With DFT (r2SCAN), we obtain for ScPtAg2 (space group I4/mmm) an Ag–Ag nearest-neighbor distance of 2.76 Å and a shortest Sc–Pt distance of 2.76 Å. With r2SCAN+U+rVV10, we obtain for C<sub>5</sub>H<sub>12</sub>MnN<sub>2</sub>O<sub>9</sub> (space group P-1) a hole effective density of states (Nv) at room temperature of 1.4e+21 cm⁻³, a valence-band separation E<sub>v1</sub> − E<sub>v2</sub> within the VBM spin channel of 0.02 eV and an energy separation between the spin-up and spin-down valence-band maxima of 0.02 eV. With r2SCAN shifted to the HSE06 gap, we obtain for Ge2 K3 O8 Pa1 (space group P-3m1) an E<sub>onset</sub> (direct absorption, α = 1/μm) of 4.77 eV, a computed E<sub>onset</sub> − E<sub>g</sub> of 0.57 eV, an E<sub>onset</sub> (direct absorption, α = 10/μm) of 5.34 eV, a direct-transition absorption coefficient α(589 nm) of 0.00 per μm and a photovoltaic efficiency limit of a 0.5 μm film from direct optical transitions of 0.0 %. Calculations on an oxygen monovacancy complexed with a silicon monovacancy (VO–VSi) in α-quartz silica with hybrid DFT (HSE06) (remark: v_O–v_Si(-4) may not be converged; v_Si(-4) may not be converged) yield an E<sub>b</sub> (V<sub>O</sub><sup>0</sup> + V<sub>Si</sub><sup>4-</sup> ⇌ (V<sub>O</sub>–V<sub>Si</sub>)<sup>4-</sup>, positive if bound) of 1.01 eV. Calculations on C<sub>13</sub>H<sub>13</sub>F<sub>3</sub>O<sub>2</sub> (space group P-1) with r2SCAN+rVV10 yield a computed direct gap E<sub>g</sub>^dir of 4.00 eV. With DFT (r2SCAN), we obtain for MnFeIrSn (space group Pmmm) a lowest optical-branch frequency at the BZ center (negative for an imaginary mode) of 100.3 cm⁻¹. With r2SCAN+rVV10, we obtain for Br1 La5 Sb3 (space group P6<sub>3</sub>/mcm) an intraband plasma frequency of 2.29 eV, a v<sub>F</sub>,rms of 3.23 ×10⁵ m/s, a ρλ of 33.5 ×10⁻¹⁶ Ω m², a lowest plasma frequency ω<sub>p</sub> of 1.69 eV, a largest intraband plasma frequency of 3.16 eV and a ρλ along the most favorable axis of 18.7 ×10⁻¹⁶ Ω m². Calculations on Al1 Ga1 P2 Se4 Te4 (space group P1) (+1% strain along the [100] axis, no transverse cell relaxation) with HISS yield a computed smallest valence-to-conduction band gap at the same k-point of 1.782 eV and a harmonic average of the effective mass of holes over crystal directions of 0.745 m_0. With r2SCAN+rVV10, we obtain for Br2 S2 Zr1 (space group P-1) a ΔH<sub>f</sub> of -1.38 eV atom⁻¹. With r2SCAN+U, we obtain for Co1 F6 Rb2 Zn1 (space group Fm-3m) a valence-band separation E<sub>v1</sub> − E<sub>v2</sub> within the VBM spin channel of 0.00 eV. With DFT (r2SCAN), we obtain for Al1 Fe2 Ho1 (space group Pmma) a mass per unit volume of 7.42 g/cm3, an energy relative to competing phases of -7 meV atom⁻¹ and a density of states at the Fermi level of 0.47 per eV per atom. Calculations on PdBr<sub>2</sub> (palladium(II) bromide) (space group P2<sub>1</sub>/c) with DFT (r2SCAN) yield a ΔH<sub>f</sub> of -0.43 eV atom⁻¹. When it is measured, the formation enthalpy is -107 kJ/mol (monoclinic). With r2SCAN with HSE06's shift, we obtain for amorphous gallium indium silicon oxide (Ga<sub>0.66</sub>In<sub>0.23</sub>Si<sub>0.11</sub>O<sub>1.555</sub>) (remark: a learned potential made the glass) a refractive index at a wavelength of 633 nm of 1.888. With DFT (r2SCAN), we obtain for Cu4 Ge1 Pd1 (space group C2/m) a σ<sub>abs</sub>/V for a small spherical nanoparticle in water at λ = 400–700 nm of 22 μm²/μm³ and a σ<sub>abs</sub>/V for a small spherical nanoparticle in water at λ = 700–1350 nm of 3.5 μm²/μm³. With r2SCAN with HSE06 band edges, we obtain for F on O's site in ZnZrNb2O8 (space group P2) (site 2e at 0.28 0.8 0.81) a transition level ε(+/0) measured from the VBM of 4.15 eV and a transition level ε(0/-) measured from the VBM of 4.20 eV. Calculations on a neutral Ti interstitial in ZrTiCSe (space group P63mc) (32-atom cell, from the pure elements) with DFT-LDA (remark: doubtful: it includes the strain energy of another functional's geometry) yield a ΔE<sub>f</sub> of 3.27 eV. Calculations on the (111) surface of Pt3Si4 (space group C2/m) with DFT (r2SCAN) (remark: perhaps lowered by a distortion) yield a surface energy of 1.11 J m-2. With r2SCAN + spin-orbit coupling, we obtain for Pd5 Pt1 (space group Cmmm) a spin magnetization of 0.33 T. With r2SCAN+rVV10, we obtain for Rh1 S8 Sb3 (space group R-3m) (at a temperature of 600 K) a third-order force as a percentage of the second-order force for classical thermal displacements of 24, a 100 × τ<sub>4ph</sub>⁻¹/τ<sub>total</sub>⁻¹ for heat-carrying modes of 8 and a percentage contribution of tunneling to thermal conductivity of 9. With r2SCAN+rVV10 with HSE06 band edges, we obtain for indium on the phosphorus site (InP) in Ba3 In2 P4 (space group C2/c) (on the 8f position with (x, y, z) = (0.12, 0.33, 0.03)) (remark: further charges may be stable) a ZPL of the conduction-band-to-defect transition (initial charge state 0) of 1.03 eV, an E<sub>rel</sub> (e⁻ capture at q = 0) of 0.28 eV, a ⟨ħω⟩ (e⁻ capture, initial q = 0) of 21 meV, a lower bound on the electron–phonon coupling strength (Huang–Rhys S) for electron capture at defect charge 0 of 13.2, a classical activation energy for non-radiative electron capture by a centre of charge 0 of 0.51 eV and a peak emission energy E<sub>em</sub> for electron capture at charge 0 (if radiative) of 0.75 eV. With DFT (r2SCAN), we obtain for Li3 Pa3 Se8 U1 (space group R-3m) an avg. Bader charge (Li) of 0.91 e, an avg. Bader charge (Pa) of 1.92 e, an avg. Bader charge (U) of 1.81 e and an avg. Bader charge (Se) of -1.29 e. With r2SCAN+rVV10, we obtain for Ra2SbI (space group R-3m) a V/N of 49.2 Å³ per atom. With hybrid DFT (HSE06), we obtain for gallium on the zinc site complexed with lithium incorporated on the zinc sublattice (GaZn–LiZn) in InGaZnO<sub>4</sub> (IGZO) (space group P2/m) (atomically ordered alloy) a net magnetic moment of the defect with charge +1 of 1 μB and a net magnetic moment of the defect with charge 0 of 0 μB. Calculations on conduction-band electrons in 2H-silver aluminate with r2SCAN + spin-orbit coupling yield a S (900 K, doping 1e+18 cm⁻³) of -588 uV/K, a S (900 K, doping 1e+19 cm⁻³) of -391 uV/K and a S (900 K, doping 1e+20 cm⁻³) of -202 uV/K. Calculations on the (100) facet of Ca2 Hf1 O4 (space group Pbam) (5.7-Å-thick slab) with DFT-LDA (remark: doubtful: it includes the strain energy of another functional's geometry) yield a surface energy of 1.59 J m-2. Calculations on Rb4P2Se9 (space group C2/c) with r2SCAN+rVV10 yield an energy above the convex hull of 0.0 meV atom⁻¹, an E<sub>coh</sub> of 3.11 eV atom⁻¹ and a mass per unit volume of 3.86 g/cm3. With DFT (r2SCAN), we obtain for Ca4AlSi3 (space group Pmm2) an intraband plasma frequency of 2.42 eV, a v<sub>F</sub>,rms of 5.07 ×10⁵ m/s, a ρλ of 44.7 ×10⁻¹⁶ Ω m², a lowest plasma frequency ω<sub>p</sub> of 0.68 eV, a largest intraband plasma frequency of 3.32 eV and a ρλ along the most favorable axis of 23.4 ×10⁻¹⁶ Ω m². With DFT (r2SCAN), we obtain for Co2 Ge3 Sc2 (space group Cmcm) a ΔH<sub>f</sub> of -0.57 eV atom⁻¹. With DFT (PBEsol), we obtain for Ba1 O4 Sr3 (space group Pm-3m) ((001)-plane biaxial strain: -1%) a strain energy per atom of 2.395 meV atom⁻¹ and an average in-plane stress (tensile positive) of -2.017 GPa. Calculations on Hf1 Pt4 Se7 Te3 (space group P3m1) with rev-vdW-DF2 yield a V/N of 23.1 Å³ per atom. Calculations on Ca3 Eu1 Pt2 Si6 (space group P6/mmm) with DFT (r2SCAN) yield a main component V<sub>zz</sub> of the EFG tensor at Si of -2.39 ×10²¹ V/m². With r2SCAN + spin-orbit coupling, we obtain for holes in SrP3 (space group C2/m) (remark: The undoped crystal's own electrons and holes change the coefficient by 10 μV/K or more up to 10¹⁸ per cm³ at 600 K and up to 10¹⁹ at 900 K, and the second set's often at heavier doping and lower temperature too. Those values, of which some even have their sign reversed, hang on the gap, and on giving electrons and holes the same relaxation time. r2SCAN usually makes a gap too narrow. HSE06 gives these bands a gap of 0.96 eV) a S (300 K, doping 1e+18 cm⁻³) of 569 uV/K, a S (300 K, doping 1e+19 cm⁻³) of 372 uV/K, a S (300 K, doping 1e+20 cm⁻³) of 180 uV/K and a S (300 K, doping 1e+21 cm⁻³) of 31 uV/K.